calcium-ferrite-type NaFeSnO4 was studied in r2SCAN+U, where its ρ_calc equals 5.48 g cm⁻³ and its E_compound − E_competing phases equals 23 meV atom⁻¹.

Within r2SCAN, monoclinic Mg3PBr3 (Pm) is found to have a ρ_calc of 2.727 g cm⁻³, a mean distance to the closest neighbouring atom of 2.506 Å, an a-axis length of 6.799 Å, a b lattice parameter of 4.256 Å, a lattice parameter c of 7.230 Å and a lattice angle β of the conventional cell of 90.10 deg.

rhombohedral Mg3Ge3V2O12 (R3) was studied in r2SCAN+U, where its ρ_calc equals 4.94 g cm⁻³ and its E_compound − E_competing phases equals 42 meV atom⁻¹.

Within r2SCAN, tetragonal LaGa2Al2 (I4/mmm) is found to have a ρ_calc of 5.44 g cm⁻³, an E_compound − E_competing phases of -17 meV atom⁻¹, a cohesion energy of 3.91 eV per atom and an electronic DOS g(EF) of 0.45 per eV per atom.

ZrWAl6 (C2/m) was studied in r2SCAN, where its ρ_calc equals 5.68 g cm⁻³, its E_compound − E_competing phases equals 27 meV atom⁻¹, its cohesion energy equals 4.74 eV per atom and its electronic DOS g(EF) equals 0.18 per eV per atom.

Within r2SCAN+rVV10, amorphous 55La2O3-25Al2O3-20Nb2O5 (mol%) (remark: a learned potential made the glass) is found to have a volumetric mass density of 5.386 g cm⁻³, a Young's modulus of 88.668 GPa, a ⟨CN_cation⟩ of 6.164, an avg. bond length of 2.282 Å and a formation energy per atom of -3.472 eV per atom.

Within r2SCAN+rVV10, cubic lithium zinc phosphide (LiZnP) (F-43m) is found to have a ρ_calc of 3.73 g cm⁻³, an E_compound − E_competing phases of -132 meV atom⁻¹ and a cohesion energy of 2.93 eV per atom.

Within r2SCAN, amorphous Fe83B12P5 (remark: a learned potential made the glass) is found to have a density d of 7.30 g cm⁻³.

ScHfSn (P63/mmc) was studied in r2SCAN, where its ρ_calc equals 8.75 g cm⁻³, its E_compound − E_competing phases equals 113 meV atom⁻¹, its cohesion energy equals 5.00 eV per atom and its electronic DOS g(EF) equals 1.01 per eV per atom.

amorphous 85SiO2-15MgO (mol%) was studied in r2SCAN+rVV10 (remark: a learned potential made the glass), where its density d equals 2.30 g cm⁻³.

Within r2SCAN, monoclinic AuGe2BO6 (C2) is found to have a ρ_calc of 5.79 g cm⁻³, an E_compound − E_competing phases of 195 meV atom⁻¹ and a cohesion energy of 4.99 eV per atom.

trigonal Ga4Al2PSb5 (P3m1) was studied in r2SCAN, where its ρ_calc equals 4.875 g cm⁻³, its mean distance to the closest neighbouring atom equals 2.583 Å, its a-axis length equals 4.274 Å, its lattice parameter c equals 20.94 Å and its average distance from the P site to its 4 nearest neighbors equals 2.506 Å.

tetragonal ScNb3C3 (P42/mnm) was studied in r2SCAN, where its ρ_calc equals 6.46 g cm⁻³, its cohesion energy equals 7.34 eV per atom and its electronic DOS g(EF) equals 0.222 per eV per atom.

Mn3FeGe2 (Ibam) was studied in r2SCAN, where its ρ_calc equals 6.95 g cm⁻³, its E_compound − E_competing phases equals 8 meV atom⁻¹, its cohesion energy equals 3.85 eV per atom and its electronic DOS g(EF) equals 0.70 per eV per atom.

Within r2SCAN+rVV10, Mg5N2Te2 (Pbam) is found to have a ρ_calc of 4.17 g cm⁻³, an E_compound − E_competing phases of 87 meV atom⁻¹ and a cohesion energy of 3.54 eV per atom.

In2Al5P5N2 (R3m) was studied in r2SCAN, where its ρ_calc equals 3.463 g cm⁻³, its mean distance to the closest neighbouring atom equals 2.213 Å, its a-axis length equals 3.740 Å, its lattice parameter c equals 65.02 Å and its average distance from the N site to its 4 nearest neighbors equals 2.130 Å.

amorphous Sb25Si6Te69 was studied in r2SCAN+rVV10 (remark: a learned potential made the glass), where its volumetric mass density equals 5.618 g cm⁻³, its Young's modulus equals 20.529 GPa, its CN_avg equals 2.603, its avg. bond length equals 2.830 Å and its formation energy per atom equals 0.016 eV per atom.

Within r2SCAN+D4, YTe2 (P-3m1) is found to have a ρ_calc of 5.43 g cm⁻³ and an electronic DOS g(EF) of 0.853 per eV per atom.

Within r2SCAN, Ni8AgAu (P2/m) is found to have a ρ_calc of 10.61 g cm⁻³, a mean distance to the closest neighbouring atom of 2.461 Å, an a-axis length of 4.508 Å, a b lattice parameter of 2.597 Å, a lattice parameter c of 10.47 Å and a lattice angle β of the conventional cell of 98.29 deg.

triclinic NdIn3Al8Sb12 (P1) was studied in HSEsol, where its ρ_calc equals 4.81 g cm⁻³ and its E_compound − E_competing phases equals 90 meV atom⁻¹.

Sr2GaSi3 (Fmmm) was studied in r2SCAN, where its ρ_calc equals 3.94 g cm⁻³.

MnCuAu6 (C2/m) was studied in r2SCAN, where its ρ_calc equals 16.3 g cm⁻³.

scheelite-type calcium tungsten oxide was studied in r2SCAN, where its ρ_calc equals 6.14 g cm⁻³, its E_compound − E_competing phases equals -130 meV atom⁻¹ and its cohesion energy equals 6.43 eV per atom. In experiments on it, the density is 6.1 g/cm³ (scheelite, specific gravity).

triclinic CoInTeO5 (P1) was studied in r2SCAN+U+rVV10, where its ρ_calc equals 6.44 g cm⁻³ and its E_compound − E_competing phases equals 92 meV atom⁻¹.

trigonal Ge5As2Te8 (P-3m1) was studied in r2SCAN+D4, where its ρ_calc equals 6.30 g cm⁻³ and its E_compound − E_competing phases equals 46 meV atom⁻¹. Experiment gives it a density of 6.2 g/cm³ (trigonal, direct measurement).

orthorhombic InMo2N3 (Cmcm) was studied in r2SCAN, where its ρ_calc equals 8.44 g cm⁻³, its E_compound − E_competing phases equals 308 meV atom⁻¹, its cohesion energy equals 4.82 eV per atom and its electronic DOS g(EF) equals 0.20 per eV per atom.

Within r2SCAN+rVV10, triclinic Rb2SiSeS2 (P-1) is found to have a ρ_calc of 3.10 g cm⁻³ and a cohesion energy of 3.82 eV per atom.

Within r2SCAN, rhombohedral barium nitride (Ba3N2) (R-3c) is found to have a ρ_calc of 5.51 g cm⁻³ and a cohesion energy of 3.64 eV per atom. Measurements on Ba3N2 (phase not stated) find a density of 4.78 g/cm³ (298 K).

Within r2SCAN, orthorhombic CsTaB2O6 (Pmn21) is found to have a ρ_calc of 4.90 g cm⁻³, an E_compound − E_competing phases of -19 meV atom⁻¹ and a cohesion energy of 6.60 eV per atom.

amorphous 88HfO2-12TiO2 (mol%) was studied in r2SCAN+rVV10 (remark: a learned potential made the glass), where its density d equals 8.94 g cm⁻³.

Within r2SCAN+rVV10, cubic Li2AgBi (F-43m) is found to have a ρ_calc of 7.13 g cm⁻³, an E_compound − E_competing phases of 40 meV atom⁻¹, a cohesion energy of 2.62 eV per atom and an electronic DOS g(EF) of 0.01 per eV per atom.

hexagonal YRh2 (P63/mmc) was studied in r2SCAN, where its ρ_calc equals 9.27 g cm⁻³, its E_compound − E_competing phases equals 35 meV atom⁻¹, its cohesion energy equals 5.74 eV per atom and its electronic DOS g(EF) equals 0.60 per eV per atom.